Computed values

## NaSm3SiS7 (P63)
r2SCAN results
electron DOS mass mde: 1.6 m_0
NC (300 K): 4.9e+19 per cm³
gap to the next-higher conduction band: 0.45 eV
effective mass of holes: 2.1 m_0
DOS effective mass m*_DOS (holes): 2.7 m_0
hole effective density of states (Nv) at 300 K: 1.1e+20 per cm³

## RbTl2In3Cl6 (C2/m)
r2SCAN+rVV10 results
electron DOS mass mde: 0.82 m_0
NC (300 K): 1.8e+19 per cm³
gap to the next-higher conduction band: 0.69 eV
effective mass of holes: 0.85 m_0
DOS effective mass m*_DOS (holes): 1.8 m_0
hole effective density of states (Nv) at 300 K: 6e+19 per cm³

## FrS2AtO8 (C2/m)
r2SCAN results
electron DOS mass mde: 2.0 m_0
NC (300 K): 6.9e+19 per cm³
gap to the next-higher conduction band: 0.63 eV
effective mass of holes: 8.5 m_0
DOS effective mass m*_DOS (holes): 12 m_0
hole effective density of states (Nv) at 300 K: 1e+21 per cm³

## Fr2MgF4 (I4/mmm)
r2SCAN results
electron DOS mass mde: 0.38 m_0
NC (300 K): 5.8e+18 per cm³
gap to the next-higher conduction band: 0.99 eV
effective mass of holes: 2.9 m_0
DOS effective mass m*_DOS (holes): 9.8 m_0
hole effective density of states (Nv) at 300 K: 7.7e+20 per cm³

## RaFe2F7 (P-1)
r2SCAN+U results
electron DOS mass mde: 21 m_0
NC (300 K): 2.4e+21 per cm³
energy separation to the next conduction band of the same spin: 0.00 eV
ΔE from CBM to opposite-spin CBM: 2.97 eV
DOS effective mass m*_DOS (holes): 19 m_0
hole effective density of states (Nv) at 300 K: 2.1e+21 per cm³

## InWO4F (C2/m)
r2SCAN results
electron DOS mass mde: 3.8 m_0
NC (300 K): 1.8e+20 per cm³
gap to the next-higher conduction band: 0.38 eV
effective mass of holes: 5.3 m_0
DOS effective mass m*_DOS (holes): 8.2 m_0
hole effective density of states (Nv) at 300 K: 5.9e+20 per cm³

## C18H18O2 (P-1)
r2SCAN+rVV10 results
electron DOS mass mde: 11 m_0
NC (300 K): 9.5e+20 per cm³
gap to the next-higher conduction band: 0.15 eV
effective mass of holes: 6.6 m_0
DOS effective mass m*_DOS (holes): 7.9 m_0
hole effective density of states (Nv) at 300 K: 5.5e+20 per cm³

## NH4Fe(SO4)2 (R3)
r2SCAN+U+rVV10 results
electron DOS mass mde: 20 m_0
NC (300 K): 2.2e+21 per cm³
energy separation to the next conduction band of the same spin: 0.01 eV
effective mass of holes: 5.4 m_0
DOS effective mass m*_DOS (holes): 5.7 m_0
hole effective density of states (Nv) at 300 K: 3.5e+20 per cm³